Simulation summary

compound & space group & system & theory & remark & result \\
\hline
Fe2MoV & P4/mmm, tetragonal & - & r²SCAN & - & elastic constant (C11) 271 GPa; elastic constant (C12) 101 GPa; elastic constant (C13) 126 GPa; elastic constant (C33) 262 GPa; elastic constant (C44) 97.0 GPa; elastic constant (C66) 83.5 GPa \\
Ga2GeTe & I-42d, tetragonal & at 600 K & r2SCAN+rVV10 & - & cubic forces at classical thermal displacements percent of harmonic 25; four phonon percent of heat carrying phonons scattering 19; tunnelling percent of conductivity 4 \\
Hf7O16Te & P1, triclinic & temperature: 300 & Boltzmann equation in PET-MAD, on a structure that the potential relaxed and DFT didn't & - & mean lattice thermal conductivity at 300 K by the Boltzmann equation in a learned potential 7.20 W/(m K); lattice thermal conductivity in its best direction at 300 K by the Boltzmann equation in a learned potential 8.52 W/(m K); lattice thermal conductivity in its worst direction at 300 K by the Boltzmann equation in a learned potential 5.23 W/(m K); ratio of the best direction's lattice thermal conductivity to the worst's at 300 K by the Boltzmann equation in a learned potential 1.63; mean lattice thermal conductivity with one isotope of each element at 300 K by the Boltzmann equation in a learned potential 7.22 W/(m K); mean width of the phonons, as a share of their frequency, at 300 K by the Boltzmann equation in a learned potential 1.65 % \\
Ge3SeS2 & P21/m & - & r2SCAN+rVV10 & - & formation energy -0.22 eV per atom \\
AuInSb2 & Pmm2, orthorhombic & - & GGA-PBEsol & doubtful: the cells may differ in a second way, such as a distortion that only some of them made, so their differences needn't come from the stated change & formation energy 0.01 eV per atom \\
Nb3S6Y & P63/mcm, hexagonal & - & HSE06 + spin-orbit coupling & - & undoped conductivity over relaxation time (a, 600 K) 0.0012 ×10¹⁸ per Ω m s; undoped conductivity over relaxation time (a, 900 K) 0.037 ×10¹⁸ per Ω m s; undoped conductivity over relaxation time (c, 600 K) 0.0017 ×10¹⁸ per Ω m s; undoped conductivity over relaxation time (c, 900 K) 0.043 ×10¹⁸ per Ω m s \\
AgF6GaMg & P-31c, trigonal & hole transport & r2SCAN + spin-orbit coupling & The holes are so heavy that they may hop rather than move in bands, which the calculation assumes & Seebeck coefficient at 300 K (doping 1e+18 per cm³) 808 μV/K; Seebeck coefficient at 300 K (doping 1e+19 per cm³) 610 μV/K; Seebeck coefficient at 300 K (doping 1e+20 per cm³) 412 μV/K; Seebeck coefficient at 300 K (doping 1e+21 per cm³) 212 μV/K \\
FeO6V2 & C2/m, monoclinic & - & HSE06, on the structure from r2SCAN+U, of the electrons alone, at long wavelengths & - & refractive index in HSE06 2.253; birefringence in HSE06 0.169 \\
FeHoO3(001) surface & Pnma, orthorhombic & top layer 2 O, then O, from the bulk band edges & r2SCAN+U & 4f levels left out & surface ionization energy 5.98 eV \\
ScSi contact on AlGaAs2(110) & - & - & r²SCAN & - & interface energy 0.23 J/m² \\
Co3Ti2Y & P4/mmm, tetragonal & Hf_Ti defect, 1 in 8 & SOGGA & - & density of states within about 0.4 eV of the Fermi level 0.911 states/eV per atom; spin polarisation near the Fermi level 0.61 %; net spin moment of the cell 6.755 μB; largest spin moment on one atom 0.787 μB \\
C18H16ClN2OP & P-1 & - & r2SCAN+rVV10 & - & field gradient Vzz (P) -0.79 ×10²¹ V/m²; field gradient's asymmetry (P) 0.43; field gradient Vzz (O) 8.60 ×10²¹ V/m²; field gradient's asymmetry (O) 0.06; quadrupole coupling size (O) 5.33 MHz; highest NQR line (O) 1.60 MHz \\